Compound, Space group, Method, Calculated absorption edge offset above E_g [eV], Direct-transition absorption onset at α = 10 × 10⁴ cm⁻¹ [eV], Direct-transition absorption coefficient α(589 nm) [per μm], Maximum theoretical PV efficiency for a 0.5-micrometer-thick absorber (direct absorption only) [%]
Sr2YFe2AlO7, Ima2, r2SCAN+U shifted to the HSE06 gap, 0.38, 4.58, 0.00, 8.3
La2ZnSnSe5, Cmc21, r2SCAN+rVV10 shifted to the HSE06 gap, 0.60, 2.29, 5.2, 16.3
tetragonal ordered In0.5Al0.5Sb, No. 122, r2SCAN+rVV10 shifted to the HSE06 gap, 0.07, 2.26, 5.5, 30.1
orthorhombic tin sesquiselenide (Sn2Se3), No. 62, r2SCAN+rVV10 shifted to the HSE06 gap, 0.29, 1.97, 22, 23.2